Calculated properties

At the MACE-MPA-0 (machine-learned potential) level, Cs2AgMnF6 (No. 225) shows a conventional cell volume of 729.4 Å³, a number of atoms in the cell of 40 and a volume per atom of 18.23 Å³.
At the r2SCAN+rVV10 level, LiYS2 (No. 12) shows a conventional cell volume (Z = 10) of 807.6 Å³ and a volume per atom of 20.19 Å³.
According to r2SCAN+rVV10, YInTe2 (No. 194) has a conventional cell volume (8 atoms) of 267.0 Å³.
According to DFT (PBE), CrMoC2 (No. 123) has a conventional cell volume of 38.98 Å³, a number of atoms in the cell of 4 and a volume per atom of 9.744 Å³.
At the rev-vdW-DF2 level, SnGe2Sb2Se6 (No. 160) shows a conventional cell volume (hexagonal axes, 33 atoms) of 857.2 Å³.
At the HSE06 hybrid DFT level, CaZrWO6 (P312) shows a conventional cell volume (9 atoms) of 122.3 Å³.
At the r2SCAN+D4 level, C6H6N2O4Se (Cc) shows a conventional cell volume (Z = 4) of 799.1 Å³ and a volume per atom of 10.51 Å³.
At the rigid-ion Morse (force field) level, ZrGe2SiO8 (No. 10) shows a conventional cell volume of 240.8 Å³ and a number of formula units Z of 2.
According to DFT (PBE), alpha-tin has a conventional cell volume (8 atoms) of 294.6 Å³.
At the DFT (PBEsol) level, VCo2 (Fd-3m) shows a conventional cell volume of 264.4 Å³ and a number of atoms in the cell of 24.
At the DFT-LDA level, Al5As3Se3 (No. 25) shows a conventional cell volume of 256.5 Å³ and a number of formula units Z of 1.
According to SevenNet-0 (machine-learned potential), Be3PBi (No. 25) (remark: doubtful: it relaxed to a cell whose proportions differ from the given one's by over 8%) has a conventional cell volume of 84.12 Å³ and a number of formula units Z of 1.
At the MEAM (force field) level, NiCu3 (No. 47) shows a conventional cell volume of 46.28 Å³ and a number of formula units Z of 1.
According to DFT-LDA, CdHg3Se4 (No. 160) has a conventional cell volume (hexagonal axes) of 685.9 Å³ and a number of atoms in the cell of 24.
According to r2SCAN+U, Ba2CrNpO6 (Fm-3m) has a conventional cell volume (40 atoms) of 571.2 Å³.
According to r2SCAN meta-GGA, Al6C3N2 (R-3m) has a conventional cell volume (hexagonal axes, 33 atoms) of 369.6 Å³ and a volume per atom of 11.20 Å³.
At the MACE-MPA-0 (machine-learned potential) level, KLaTi2O6 (No. 123) shows a conventional cell volume of 122.0 Å³, a number of atoms in the cell of 10 and a volume per atom of 12.21 Å³.
At the r2SCAN+rVV10 level, ZnZrNb2O8 (No. 15) shows a conventional cell volume (Z = 4) of 531.8 Å³.
According to PET-OMat-S (machine-learned potential), SrFe2HfO6 (No. 155) (remark: not the ground state) has a conventional cell volume (hexagonal axes) of 355.2 Å³ and a number of atoms in the cell of 30.
At the DFT (PBEsol) level, Ni (nickel) shows a conventional cell volume (4 atoms) of 41.52 Å³.
According to GFN1-xTB (tight binding), InP (indium phosphide) has a conventional cell volume (8 atoms) of 213.3 Å³.
According to r2SCAN+U, CsCuGaF6 (No. 74) has a conventional cell volume (36 atoms) of 545.0 Å³.
At the SevenNet-l3i5 (machine-learned potential) level, Li2MgSnSe4 (No. 82) shows a conventional cell volume of 426.3 Å³ and a number of formula units Z of 2.
At the DFT (PBEsol) level, MgCdSn2O4 (Cmmm) shows a conventional cell volume of 220.0 Å³ and a number of formula units Z of 2.